DFT results

formula; theory; result
1L-CF/1L-HfSe3; HSE06 with r2SCAN's spin-orbit shift; "calculated energy gap of HfSe3 1.05 eV; calculated energy gap of CF 4.91 eV"
1L-MgI2/1L-MoS2; HSE06 with r2SCAN's spin-orbit shift; "calculated energy gap of MoS2 2.07 eV; calculated energy gap of MgI2 4.25 eV"
1L-ZnPS3/1L-GeSe; HSE06 with r2SCAN's spin-orbit shift; "calculated energy gap of GeSe 1.82 eV; calculated energy gap of ZnPS3 3.43 eV"